Crystal  Symmetry  Theory  Result
Sr2CoReO6  R-3  r2SCAN+U  conventional cell volume (hexagonal axes, Z = 3) 370.5 Å³; volume per atom 12.35 Å³
monoclinic Ga2O3  -  GFN1-xTB (tight binding)  unit cell volume (20 atoms) 223.7 Å³
Ni3Sn2Sb2  Cm  GGA-PBEsol  volume of the unit cell 248.7 Å³; number of formula units Z 2
orthorhombic Bi2Se3  -  r²SCAN  volume of the unit cell (20 atoms) 595.0 Å³
CdHgSeTe  R3m  HSE12  unit cell volume (hexagonal axes, 24 atoms) 768.8 Å³
In6S2Se2Te5  C2/m  rev-vdW-DF2  conventional cell volume (Z = 2) 846.3 Å³; volume per atom 28.21 Å³
MnIr3  P63/mmc  r²SCAN  cell volume V 111.1 Å³; number of atoms in the cell 8
Na4MnN3  C2/m  r²SCAN  unit cell volume 579.5 Å³; number of atoms in the cell 32
Mg2IrGa3  P6_3/mmc  r²SCAN  unit-cell volume (Z = 2) 196.0 Å³
BaZn2As2  P-3m1  r²SCAN  volume of the unit cell 120.4 Å³; number of formula units Z 1; volume per atom 24.08 Å³
Sr4PbS5  I4/mmm  r²SCAN  cell volume V 548.2 Å³; number of atoms in the cell 20
NdYSbTe3  P4/nmm  r2SCAN+rVV10  conventional cell volume (12 atoms) 351.5 Å³; volume per atom 29.29 Å³
MgRhSi  Pnma  r²SCAN  unit cell volume 183.7 Å³; number of formula units Z 4
ZrTi2Te6  P-31m  rev-vdW-DF2  unit-cell volume 260.0 Å³; number of atoms in the cell 9; volume per atom 28.88 Å³
Sr2ZnGa3Al4  P-4m2  vdW-DF-C09  unit cell volume (Z = 1) 207.9 Å³; volume per atom 20.79 Å³
In19Se18  P-3m1  r2SCAN+rVV10  unit cell volume (37 atoms) 1171 Å³
Pt2Cu3  I4/mmm  GGA-PBEsol  cell volume (10 atoms) 128.5 Å³
LaBe13  Fm-3c  r2SCAN+rVV10  unit cell volume 1124 Å³; number of formula units Z 8
Nb2V3Mo  R-3m  GGA-PBEsol  unit cell volume (hexagonal axes) 274.3 Å³; number of atoms in the cell 18
Dy6Co2Sn  Immm  r2SCAN+rVV10  cell volume V (36 atoms) 882.4 Å³
Au2Ag2SnSb  R3m  SG4  volume of the unit cell (hexagonal axes, Z = 3) 394.8 Å³
YTaO4  P-4m2  SevenNet-l3i5+D3(BJ) (machine-learned potential)  unit cell volume 68.06 Å³; number of atoms in the cell 6; volume per atom 11.34 Å³
TbAl2Si2  P-3m1  SevenNet-l3i5 (machine-learned potential)  unit cell volume 101.3 Å³; number of atoms in the cell 5
ZrPt2Ni  I4/mmm  r²SCAN  cell volume V (Z = 2) 122.7 Å³